Within hybrid DFT (HSE06), FePtNi in C2 is found to have a total spin moment of 4.50 μB per formula unit. Ba11Os4O24 in I4_1/a was studied in DFT (r2SCAN), where its net moment equals 0.00 μB per formula unit. Within DFT (r2SCAN), Ba4Ru3O15 in Cmc2_1 (remark: the magnetic order is undecided) is found to have a net magnetic moment of 0.00 μB/formula unit. CdAu2F8 in P4/mcc was studied in DFT (r2SCAN), where its total magnetic moment equals 0.00 μB per formula unit.